Computed values

Al$_{2}$CuRu [Fm$\bar{3}$m, no. 225] (in the unit cell of Ti$_{2}$RuCu) was studied in DFT-HSE06 (remark: without LO-TO splitting), where its top optical phonon equals 275 cm⁻¹.
Within r2SCAN+U+rVV10 shifted to the HSE06 gap, Br$_{2}$ClInMn [P2$_{1}$/m, no. 11] is found to have a refractive index at 589 nm (at 20° from a) of 2.11, a refractive index at 589 nm (at 34° from c) of 2.15 and a refractive index at 589 nm (along b) of 2.19.
P$_{2}$S$_{6}$Ti [Fdd2, no. 43] was studied in DFT-r2SCAN, where its bulk over shear modulus equals 1.97, its longitudinal sound speed equals 3.29 km/s, its transverse sound speed equals 1.81 km/s, its mean sound speed equals 2.02 km/s, its Debye temperature equals 202 K and its minimum lattice thermal conductivity equals 0.43 W/(m K).
Within PBEsol+DMFT, a neutral Ag-site vacancy ($\mathrm{V_{Ag}}$) (site 1 of 2) in Ag$_{3}$Au$_{12}$Mn [P4/mmm, no. 123] (calculated in a cell of 32 atoms) (remark: doubtful: differences from other cells or methods may come from unequal k-meshes, smearings or other settings) is found to have a largest lasting moment of a d shell in the paramagnet of 4.128 μB and a largest instantaneous moment of a d shell of 4.196 μB.
A Sb atom occupying a Sn lattice site ($\mathrm{Sb_{Sn}}$) in inverse spinel O$_{4}$SnZn$_{2}$ [P4$_{1}$22, no. 91] (Δμ at the growth limit of lowest defect ΔH$_{f}$) was studied in r2SCAN with HSE06 band edges (remark: further charges may be stable), where its formation energy with Fermi level at valence band top (charge +1) equals -2.91 eV.
Within PBE0, K$_{3}$Mo$_{10}$O$_{30}$ [C2/m, no. 12] is found to have a net moment of 0.01 μB per atom.
Within DFT-r2SCAN, NaTm(SO4)2 [P21/m] is found to have a rms displacement along one axis at 0 K (Na) of 0.073 Å, a rms displacement along one axis at 0 K (Tm) of 0.033 Å, a rms displacement along one axis at 0 K (S) of 0.042 Å and a rms displacement along one axis at 0 K (O) of 0.062 Å.
Within DFT-r2SCAN, Ba$_{2}$La$_{3}$Si$_{7}$ [P$\bar{6}$2m, no. 189] is found to have an electrons per atom (filled shells, Si 3p) of 3.0 and a band centre from the Fermi level (filled shells, Si 3p) of -3.03 eV.